Computed values

Y_Ni at the NiSi(101)/Si(111) interface, sheet concentration of 1.95×10¹⁴ atoms/cm² by DFT (r2SCAN) (remark: another sort of site lies lower; a lone dopant may differ; an idealized interface; this method failed its lab check) → electron barrier 0.13 eV, hole barrier 0.65 eV
Pd(111) contact to MnTe(0001) by r2SCAN+rVV10 with HSE06 band edges (remark: this method failed a lab check: a barrier's change between two metals on one substrate) → electron barrier 0.949 eV, hole barrier 0.116 eV